Calculated properties

r2SCAN run on Na4Pm3ErS8 in R-3m finished: effective mass of holes in the a–b plane = 1.4 m0, hole eff. mass (c direction) = 1.3 m0
r2SCAN+rVV10 run on Cs4As2S5 in Cm finished: hole effective mass at 2° from the normal to the ab plane = 4.7 m0, m*h,b = 7.4 m0, hole mass 2° off the a-axis = 9.7 m0
r2SCAN+U+rVV10 run on Rb3MoO4 in Pmn21 finished: a-axis hole effective mass = 22 m0, hole eff. mass (c direction) = 32 m0, m*h,b = 32 m0
r2SCAN+U run on MnNa2CsO4 in I-42m, no. 121 finished: effective mass of holes in the a–b plane = 3.3 m0, hole eff. mass (c direction) = 1.6 m0
r2SCAN run on InGe2TaO8 in I-4m2 finished: effective mass of holes in the a–b plane = 3.5 m0, hole eff. mass (c direction) = 2.4 m0
r2SCAN run on V2ScYO8 in I-4m2, no. 119 finished: effective mass of holes in the a–b plane = 3.3 m0, hole eff. mass (c direction) = 6.8 m0
r2SCAN+rVV10 run on C11H12AgBrN2 in P-1, no. 2 finished: a-axis hole effective mass = 0.60 m0, hole effective mass at 20° from the b axis = 7.8 m0
r2SCAN+rVV10 run on Bi2YRb3S6 in C2/m, no. 12 finished: hole mass 2° off the a-axis = 0.81 m0, m*h,b = 0.84 m0, hole effective mass at 2° from the normal to the ab plane = 16 m0
r2SCAN+U run on Li4FeZrO6 in C2 finished: hole effective mass at 16° from the normal to the ab plane = 1.7 m0, m*h,b = 1.8 m0, hole mass 16° off the a-axis = 31 m0
r2SCAN run on Na2MnUN4 in P2/m finished: m*h,b = 0.96 m0, hole mass 2° off the a-axis = 1.1 m0, hole effective mass at 2° from the normal to the ab plane = 8.7 m0
r2SCAN run on Ba2Ag2CuZnF14 in C2/c finished: m* of holes at 4° from the normal to (100) = 32 m0, m*h,b = 37 m0
r2SCAN run on Ru2SrBa3O9 in C2/c, no. 15 finished: hole mass 26° off the a-axis = 7.4 m0, hole effective mass at 26° from the normal to the ab plane = 9.6 m0, m*h,b = 11 m0
r2SCAN run on potassium niobium oxide (KNbO3) in P4mm, no. 99 finished: effective mass of holes in the a–b plane = 1.1 m0
r2SCAN run on ordered Mg0.5Hg0.25Cd0.25S in I-42m, no. 121 finished: effective mass of holes in the a–b plane = 0.99 m0, hole eff. mass (c direction) = 1.4 m0
r2SCAN run on Cs2Al(NO3)5 in P3121 finished: hole eff. mass (c direction) = 25 m0
r2SCAN+rVV10 run on C24H34N2O10 in P-1 finished: a-axis hole effective mass = 5.0 m0